Task: estimate the PET-OMat-S (machine-learned potential) result for Sc3InAlN5 (Imm2).
Answer: cell volume V 225.3 Å³, number of atoms in the cell 20 and volume per atom 11.27 Å³

Task: estimate the r²SCAN+rVV10 result for TiReOsSb (P4/nmm).
Answer: cell volume V (8 atoms) 124.6 Å³

Q: What does vdW-DF give for anatase-type tin(IV) oxide (I41/amd)?
A: The cell volume V (12 atoms) is 182.1 Å³ and the volume per atom is 15.18 Å³.

Q: What does Stillinger-Weber (force field) give for Cd3Hg2S2Te3 (R3m)?
A: The cell volume V (hexagonal axes, 30 atoms) is 900.0 Å³.

Task: estimate the DFT-r2SCAN result for MgSnF6 (magnesium hexafluorostannate) (P312).
Answer: cell volume V 99.02 Å³ and number of formula units Z 1

Q: What does r²SCAN+rVV10 give for Na3TaSe4 (P-421c)?
A: The cell volume V is 407.2 Å³, the number of atoms in the cell is 16 and the volume per atom is 25.45 Å³.

Task: estimate the DFT (LDA) result for L12 PtCo3.
Answer: cell volume V (4 atoms) 45.47 Å³

Q: What does DFT-HSE06 give for Pt4Zn3Al (Fmmm)?
A: The cell volume V (Z = 4) is 456.4 Å³ and the volume per atom is 14.26 Å³.

Task: estimate the DFT-PBE result for SiC (carborundum) (Imm2).
Answer: cell volume V 214.3 Å³ and number of formula units Z 10

Q: What does DFT-r2SCAN give for Ti3Rh (Cmcm)?
A: The cell volume V is 249.9 Å³ and the number of atoms in the cell is 16.

Task: estimate the DFT-r2SCAN result for CaYCuGa (F-43m).
Answer: cell volume V 356.6 Å³ and number of atoms in the cell 16

Task: estimate the DFT-HSE06 result for TiMnIrSn (F-43m).
Answer: cell volume V (Z = 4) 236.7 Å³ and volume per atom 14.79 Å³

Q: What does DFT-HSE06 give for La2LiAuIn4 (Amm2)?
A: The cell volume V is 399.4 Å³, the number of atoms in the cell is 16 and the volume per atom is 24.96 Å³.

Q: What does DFT-r2SCAN give for Rb2KTaSe4 (I-42m)?
A: The cell volume V (Z = 2) is 561.0 Å³.

Q: What does DFT-PBEsol give for BaAlSiH (P3m1)?
A: The cell volume V (Z = 1) is 81.42 Å³.

Task: estimate the PET-OMat-S (machine-learned potential) result for δ-titanium(II) hydride.
Answer: cell volume V (12 atoms) 86.82 Å³

Task: estimate the DFT-r2SCAN result for CaLaAuGa (F-43m).
Answer: cell volume V (16 atoms) 408.8 Å³ and volume per atom 25.55 Å³

Task: estimate the r²SCANh result for cubic BaTiO3 (Pm-3m).
Answer: cell volume V (5 atoms) 63.15 Å³

Task: estimate the DFT-r2SCAN result for cubic strontium hafnium oxide.
Answer: cell volume V (5 atoms) 69.21 Å³ and volume per atom 13.84 Å³

Task: estimate the SevenNet-0 (machine-learned potential) result for Nb3VO8 (C2/m).
Answer: cell volume V (Z = 2) 350.4 Å³ and volume per atom 14.60 Å³

Q: What does SevenNet-0 (machine-learned potential) give for Ti2YScO6 (P3m1)?
A: The cell volume V is 113.9 Å³, the number of atoms in the cell is 10 and the volume per atom is 11.39 Å³.

Task: estimate the DFT-r2SCAN result for Y2AuAgSb4 (P-4m2).
Answer: cell volume V 195.3 Å³ and number of formula units Z 1

Q: What does DFT-PBEsol give for Cr3Si-type Nb3Sb?
A: The cell volume V is 143.4 Å³, the number of atoms in the cell is 8 and the volume per atom is 17.93 Å³.

Q: What does PBE+D3 give for LiAgO (I4/mmm)?
A: The cell volume V (Z = 8) is 320.0 Å³.

Task: estimate the rVV10 result for V6O13 (hexavanadium tridecaoxide) (C2/m).
Answer: cell volume V 446.5 Å³ and number of formula units Z 2

Q: What does DFT-HSE06 give for SrO2 (strontium dioxide) (Immm)?
A: The cell volume V is 91.91 Å³ and the number of formula units Z is 2.

Task: estimate the DFT-r2SCAN result for TaFe2Rh (P3m1).
Answer: cell volume V 164.5 Å³, number of formula units Z 3 and volume per atom 13.71 Å³

Task: estimate the GAM result for CdHgZn2Se4 (I-4).
Answer: cell volume V 451.8 Å³ and number of formula units Z 2

Task: estimate the DFT-PBEsol result for Co7BeSi3 (R3m).
Answer: cell volume V (hexagonal axes) 331.0 Å³ and number of formula units Z 3

Q: What does HISS give for Ga3B2NP4 (R3m)?
A: The cell volume V (hexagonal axes, 30 atoms) is 438.7 Å³ and the volume per atom is 14.62 Å³.

Task: estimate the DFT-r2SCAN result for NbIn4S2 (P3m1).
Answer: cell volume V 163.7 Å³, number of formula units Z 1 and volume per atom 23.38 Å³

Q: What does DFT-r2SCAN give for LiRhSi2 (P4/nmm)?
A: The cell volume V is 116.0 Å³, the number of atoms in the cell is 8 and the volume per atom is 14.50 Å³.